DFT results

CaHfSi2O7 [C2], at 600 K
functional: r2SCAN
lattice thermal conductivity (κl) along [100]: 1.9 W/(m K)
b-axis lattice thermal conductivity: 1.5 W/(m K)
lattice thermal conductivity κl in the c direction: 2.2 W/(m K)